First-principles data

Zr2Ni2Sn in P42/mnm / r²SCAN / reflectivity for light of wavelength 450 nm 53 % / reflectivity for light of wavelength 550 nm 53 % / reflectivity for light of wavelength 633 nm 55 % / reflectivity for light of wavelength 650 nm 56 %
Ba$_{2}$Bi$_{2}$O$_{2}$Te$_{3}$ in C2/m / r²SCAN+rVV10 shifted to the HSE06 gap / index of refraction along c at a wavelength of 589 nm 2.75 / refractive index at 589 nm normal to the bc plane 5.43 / refractive index along the b axis at 589 nm 7.06
α-Zr2O(PO4)2 in C2/m, at 300 K / r²SCAN / phonon thermal conductivity in the a direction inside one 100 nm grain 2.8 W/m·K / lattice contribution to the thermal conductivity along b within one grain of size 100 nm 5.4 W/m·K / lattice thermal conductivity κ$_{L}$ of an individual 100 nm crystallite along the c axis 2.0 W/m·K
Zr4N in Cmmm / PET-OMat-S (machine-learned potential) / lowest ω$_{opt}$(Γ) (< 0 if imaginary) -73.54 1/cm
Nb$_{4}$AlC$_{3}$ (0001)/Bi$_{2}$Se$_{3}$ (0001) / r²SCAN+rVV10 (remark: this method failed a lab check: work of separation) / interface separation energy 2.59 J/m2
NaCuHfSeS2 in Cmcm / r²SCAN / mean atoms-in-molecules (AIM) charge on Na 0.88 e / mean atoms-in-molecules (AIM) charge on Cu 0.36 e / mean atoms-in-molecules (AIM) charge on Hf 2.18 e / mean atoms-in-molecules (AIM) charge on Se -1.06 e / mean atoms-in-molecules (AIM) charge on S -1.18 e
PdSeO$_{3}$ in C2/m, self-trapped electron polaron / r²SCAN+rVV10 (remark: no self-trapped carrier was found) / energy gain upon self-trapping 0.00 eV
InGaSb$_{2}$ in P4/mmm, uniaxial strain ε = +2% along [110] / LDA / N(E) within ~0.2 eV of E$_{F}$ 0.601 states/eV per atom / average band velocity magnitude at E$_{F}$ 8.490 10⁵ m/s
Tl3SmSc2Te6 in C2/m / r²SCAN+rVV10 (remark: 4f levels left out) / energy above the ground-state hull 8 meV atom⁻¹ / calculated density 6.91 g cm⁻³ / E$_{form}$ (SOC) -1.093 eV per atom
Hf$_{3}$Co$_{2}$Au$_{3}$ in P$\bar{6}$2m / r²SCAN (remark: metallic, and in good metals electrons carry most of the heat) / B/G ratio 2.20 / compressional wave velocity 4.11 km/s / sound velocity v$_{T}$ (shear mode) 2.18 km/s / mean sound velocity v$_{m}$ 2.44 km/s / T$_{Debye}$ 283 K / amorphous limit of the lattice thermal conductivity 0.72 W/m·K
Ti$_{2}$Ru$_{3}$Sn in P4/mmm / r²SCAN / total DOS at the Fermi energy calculated with SOC 0.21 per eV per atom
Nb$_{2}$Si$_{25}$C$_{27}$ in Imm2, near configuration / MS-B86bl (remark: doubtful: it includes the strain energy of another functional's geometry) / energy change ΔE on forming the pair from isolated defects -0.591 eV
BaMg$_{2}$CoH$_{8}$ in P$\bar{3}$m1 / r²SCAN / electric field gradient V$_{zz}$ at Ba 0.44 ×10²¹ V/m² / η of the EFG at Ba 0.00 / magnitude of C$_{Q}$(Ba) 2.53 MHz / frequency of the uppermost Ba NQR line 1.27 MHz / electric field gradient V$_{zz}$ at Mg -1.01 ×10²¹ V/m² / η of the EFG at Mg 0.00
Ir$_{2}$P (111) deposited on La$_{2}$SiO$_{5}$ (100) / r²SCAN+rVV10 with HSE06 band edges (remark: this method failed a lab check: a barrier's change between two metals on one substrate) / φ$_{Bn}$ 3.18 eV / φ$_{Bp}$ 3.06 eV
CdZn3Se4 in P-4m2, -0.75% biaxial strain in the (110) plane / HSE06 (remark: without LO-TO splitting) / highest-frequency Γ mode without LO–TO splitting 232 1/cm
Cr$_{3}$Fe$_{3}$Si$_{2}$P in P$\bar{6}$2m, j: 0.6, double counting: fixed, bands: r2scan, kelvin: 600 / r²SCAN+DMFT at 600 K with J = 0.6 eV and a fixed double counting / smaller of the magnetic-ion shares of the valence and conduction band edge states in DMFT, taken as 0 when no gap exists or a wide band sets it 0.00 %